Task: estimate the r2SCAN meta-GGA result for YIn2Ga2N5 (Immm).
Answer: volume per atom 12 A^3/atom

Task: estimate the MEAM (force field) result for Ni3CoFe (R3m).
Answer: elastic tensor component C44 67.56 GPa, polycrystalline Poisson's ratio ν (Hill average) 0.318, aggregate compressional wave velocity VP 5.945 km s⁻¹, shear sound speed (polycrystalline) 3.069 km s⁻¹ and Debye temperature from elastic constants 457.6 K

Q: What does r2SCAN meta-GGA give for GaMo4S8 (F-43m)?
A: The logarithmic volume derivative of the magnetic moment is 0.49 and the inverse volume compressibility is 97.5 GPa.

Task: estimate the r2SCAN meta-GGA result for Ti2Sc2Sb2N (I4/mmm) (remark: metallic, and in good metals electrons carry most of the heat).
Answer: bulk-to-shear modulus ratio 1.90, longitudinal sound velocity vL 5.49 km s⁻¹, transverse speed of sound 3.06 km s⁻¹, mean sound speed 3.40 km s⁻¹, characteristic Debye temperature Θ 384 K and amorphous limit of the lattice thermal conductivity 0.93 W/mK